Computed values

With DFT (r2SCAN), we obtain for ScHfGe2 (scandium hafnium germanide) [Amm2, No. 38] a stiffness matrix element C11 of 208 GPa, a stiffness matrix element C12 of 100 GPa, a stiffness matrix element C13 of 29.9 GPa, a stiffness matrix element C22 of 197 GPa, a stiffness matrix element C23 of 55.0 GPa and a stiffness matrix element C33 of 266 GPa.

Calculations on CaBi2O3(TeO3) [R3, No. 146] with hybrid DFT (HSE06) yield a calculated smallest direct gap of 3.93 eV, a calculated E_g (with SOC) of 2.73 eV and a calculated SOC-corrected minimum direct gap of 3.23 eV.

Calculations on ZrS2Br2 [C2/m, No. 12] with vdW-DF-C09 yield a ΔE_f of -1.6 eV/atom.

With r²SCAN+rVV10, we obtain for AgCN [R3m, No. 160] (remark: has imaginary modes) a most negative vibrational frequency of the lattice of -16 cm-1, a highest lattice vibrational frequency of 2221 cm-1 and a maximum ω_LO(Γ) of 2221 cm-1.

With r²SCAN with HSE06 band edges, we obtain for S-site O (O_S) in marcasite FeS2 [Pnnm, No. 58] a (+1/0) donor level above the valence band of 0.39 eV, a (+1/0) donor level below the conduction band of 1.85 eV, a (0/−1) acceptor level above the valence band of 1.74 eV, a (0/−1) acceptor level below the conduction band of 0.50 eV, a (−1/−2) double acceptor level above the valence band of 2.01 eV and a (−1/−2) double acceptor level below the conduction band of 0.22 eV.

With HSE06 + spin-orbit coupling, we obtain for holes in MoZn7 [Fm-3m] a thermoelectric power at 300 K and a carrier density of 1e+18 cm⁻³ of 2 μV/K, a thermoelectric power at 300 K and a carrier density of 1e+19 cm⁻³ of 2 μV/K, a thermoelectric power at 300 K and a carrier density of 1e+20 cm⁻³ of 2 μV/K and a thermoelectric power at 300 K and a carrier density of 1e+21 cm⁻³ of 2 μV/K.

With r²SCAN+U, we obtain for BiMnSbO6 [P42nm, No. 102] a ΔE_f of -1.5 eV/atom.

Calculations on Ag2GaAlSe4 (silver gallium aluminum selenide) [I-4, No. 82] with full matrix elements in PBEsol, on HSE06's bands yield an electron mobility μ_e (full matrix elements) of 780 cm²/(V s).

Calculations on CeInSn2Br8 (cerium indium tin bromide) [P2/m, No. 10] with r²SCAN+U yield a mean atoms-in-molecules (AIM) charge on Ce of 1.99 e, a mean atoms-in-molecules (AIM) charge on In of 0.76 e, a mean atoms-in-molecules (AIM) charge on Sn of 1.23 e and a mean atoms-in-molecules (AIM) charge on Br of -0.65 e.

Calculations on Sc6Zn5Sn intermetallic [Cmmm, No. 65] with DFT (r2SCAN) yield a magnetic moment of 0.0 μB/atom.

Calculations on VO2 [C2/c] (at 600 K) with r²SCAN+U yield a κ_lat of 7.0 W/m·K, a lattice thermal conductivity κ_pure of isotopically pure material of 7.0 W/m·K, a lattice thermal conductivity at a grain size of 100 nm of 5.5 W/m·K, a phonon thermal diffusivity D_ph of 2.2 mm²/s, a volumetric heat capacity at constant volume of 3.15 MJ/(m³ K) and a heat-capacity-weighted anharmonic linewidth-to-frequency ratio in percent of 2.3.

With DFT (r2SCAN), we obtain for Ca2Zn3 [P-3m1] a volumetric mass density of 3.545 g/cm^3, an avg. NN distance r_NN of 2.752 Å, a unit cell dimension a of 4.249 Å, a unit-cell parameter c of 8.277 Å and a mean distance between the calcium site and the 7 closest atoms of 3.268 Å.